{"compound": "ZrSrTeO₆", "space_group": "No. 149", "method": "r²SCAN", "cell volume [Å³]": 133.9, "number of atoms in the cell": 9}
{"compound": "Mg2CuAlSe4", "space_group": "I-42m", "method": "PBEsol", "cell volume [Å³]": 377.8, "number of atoms in the cell": 16}
{"compound": "GaCs₂P", "space_group": "No. 82", "method": "r²SCAN", "cell volume [Å³]": 1295, "number of formula units Z": 8}
{"compound": "Pt₂Ge", "space_group": "No. 62", "method": "r²SCAN", "cell volume (Z = 4) [Å³]": 188.0, "volume per atom [Å³]": 15.66}
{"compound": "Sn₂Ag₅Zr", "space_group": "No. 25", "method": "PBEsol", "cell volume (Z = 1) [Å³]": 150.6}
{"compound": "Rh3Hg2Sb", "space_group": "P-3m1", "method": "HSE06", "cell volume (6 atoms) [Å³]": 99.80, "volume per atom [Å³]": 16.63}
{"compound": "Cu2PuBr8", "space_group": "C2/m", "method": "r²SCAN+rVV10", "cell volume (22 atoms) [Å³]": 687.5}
{"compound": "V₂GaO₅", "space_group": "No. 9", "method": "r²SCAN+U", "cell volume (Z = 4) [Å³]": 324.8}
{"compound": "Y4Hf3Ti3O18", "space_group": "Cm", "method": "r²SCAN", "cell volume [Å³]": 725.0, "number of formula units Z": 2}
{"compound": "Zn₂SrAs₂", "space_group": "No. 62", "method": "r²SCAN", "cell volume (20 atoms) [Å³]": 439.0, "volume per atom [Å³]": 21.95}
{"compound": "ZnAs₂Te", "space_group": "No. 160", "method": "BEEF-vdW", "cell volume (hexagonal axes, 12 atoms) [Å³]": 321.6}
{"compound": "SnCuLa₃S₇", "space_group": "No. 173", "method": "r²SCAN", "cell volume [Å³]": 567.7, "number of atoms in the cell": 24}
{"compound": "ScCu₃S₄", "space_group": "No. 160", "method": "r²SCAN", "cell volume (hexagonal axes) [Å³]": 414.7, "number of atoms in the cell": 24}
{"compound": "Pb₂SrRb₂S₄", "space_group": "No. 12", "method": "r²SCAN+rVV10", "cell volume [Å³]": 559.8, "number of atoms in the cell": 18}
{"compound": "Zr3MnRu4", "space_group": "P4/mmm", "method": "r²SCAN", "cell volume (8 atoms) [Å³]": 131.9}
{"compound": "MoNb₂TiN₄", "space_group": "No. 10", "method": "PBEsol", "cell volume [Å³]": 81.12, "number of formula units Z": 1, "volume per atom [Å³]": 10.14}